KSnFI₂ (P2₁/m, No. 11), sheet, 2 layers / rVV10 / cleavage energy Ecl: 0.33 J/m^2